Q: What does r2SCAN give for nickel cobalt oxide (NiCoO2) (space group R-3m, rhombohedral)?
A: The unit cell volume (hexagonal axes, 12 atoms) is 113.0 Å³ and the volume per atom is 9.414 Å³.

Task: estimate the r2SCAN result for SrRh6SiSb3 (space group P-6m2, hexagonal).
Answer: unit-cell volume 191.3 Å³, number of atoms in the cell 11 and volume per atom 17.39 Å³

Q: What does r2SCAN+rVV10 give for radium lead bromide (RaPbBr4) (space group P4/mmm, tetragonal)?
A: The unit cell volume is 217.7 Å³ and the number of formula units Z is 1.

Q: What does LAK give for SrCd2O3 (space group P-3m1)?
A: The cell volume V is 89.35 Å³ and the number of formula units Z is 1.